r²SCAN+U ΔSCF, scaled to measurement run on LuGd3CaSi3O13 (P63, No. 173) finished: E_abs(Ce³⁺, lowest 4f→5d) = 3.82 eV